Simulation summary

Zr3C2Sb (space group P63/mmc) was studied in DFT (r2SCAN), where its unit cell volume (12 atoms) equals 195.8 Å³.
Within PET-OMat-S+D3(BJ) (machine-learned potential), zinc-blende BeS (space group F-43m) is found to have a unit cell volume (Z = 4) of 111.8 Å³.
ferroelectric TaLiO3 was studied in PET-OMat-S (machine-learned potential), where its volume of the conventional unit cell (hexagonal axes) equals 324.7 Å³ and its number of atoms in the cell equals 30.
PbBa3Se4 (space group Pm-3m) was studied in r2SCAN+rVV10, where its unit-cell volume (8 atoms) equals 274.7 Å³.
Mo3TiCN3 (space group Pm-3m) was studied in hybrid DFT (HSE06), where its unit cell volume (Z = 1) equals 78.24 Å³ and its volume per atom equals 9.780 Å³.
RhPbAgF6 (space group P42nm) was studied in DFT (r2SCAN), where its unit cell volume equals 293.4 Å³ and its number of atoms in the cell equals 18.
Hf6Mo3TlIn2 (space group Cmmm) was studied in MS-PBEl, where its unit cell volume equals 476.4 Å³ and its number of formula units Z equals 2.
Within DFT (r2SCAN), Co2PdGeSi2 (space group P4/mmm) is found to have a conventional cell volume of 73.71 Å³ and a number of formula units Z of 1.
Pt3MgCaO8 (space group R3m) was studied in DFT (LDA), where its conventional cell volume (hexagonal axes) equals 470.6 Å³ and its number of formula units Z equals 3.
RaGe2Te5 (space group Fd-3m) was studied in r2SCAN+rVV10, where its unit cell volume (Z = 16) equals 4945 Å³ and its volume per atom equals 38.63 Å³.
B2 W0.5Mo0.5 (space group Pm-3m) was studied in MACE-MPA-0 (machine-learned potential), where its unit-cell volume (2 atoms) equals 31.68 Å³.
AlCo (space group P3m1) was studied in EAM (force field) (remark: doubtful: it relaxed to a cell whose proportions differ from the given one's by over 8%), where its conventional cell volume equals 54.61 Å³ and its number of formula units Z equals 2.
Within DFT (r2SCAN), Pb4Cd2SeTe5 (space group P3m1) is found to have a volume of the unit cell of 379.1 Å³ and a number of formula units Z of 1.
VTaO4 (space group I41md) was studied in r2SCAN+U+rVV10, where its volume of the unit cell (Z = 4) equals 264.7 Å³.
Within DFT (PBEsol), HfSiC2 (space group Pmn21) is found to have a unit cell volume of 89.77 Å³ and a number of atoms in the cell of 8.
FeCo4Al3 (space group P4/mmm) was studied in DFT (r2SCAN), where its cell volume V (Z = 1) equals 91.12 Å³.
Within rMS-RPBEl, Nb5TaN6 (space group P-62m) is found to have a conventional cell volume (12 atoms) of 127.7 Å³.
Within hybrid DFT (HSE06), Cd3MgO4 (space group P-43m) is found to have a unit cell volume of 120.5 Å³, a number of formula units Z of 1 and a volume per atom of 15.07 Å³.
Within PET-MAD-S 1.6 (machine-learned potential), Al8Cu4Y (space group I4/mmm) is found to have a volume of the conventional unit cell (Z = 2) of 388.1 Å³.
In2ZnCu2Se5 (space group Cm) was studied in SevenNet-0 (machine-learned potential), where its unit cell volume (Z = 2) equals 502.9 Å³ and its volume per atom equals 25.14 Å³.
Within r2SCAN+rVV10, In5PdLa (space group P4/mmm) is found to have a unit cell volume (7 atoms) of 170.0 Å³ and a volume per atom of 24.29 Å³.
Within DFT (LDA), zinc-blende CdTe (space group F-43m) is found to have a conventional cell volume of 264.9 Å³ and a number of atoms in the cell of 8.
Li8SO3 (space group Pm-3m) was studied in DFT (PBEsol), where its unit cell volume equals 116.8 Å³ and its number of formula units Z equals 1.
LaBi (space group Fm-3m) was studied in DFT (PBE), where its cell volume V equals 295.5 Å³ and its number of formula units Z equals 4.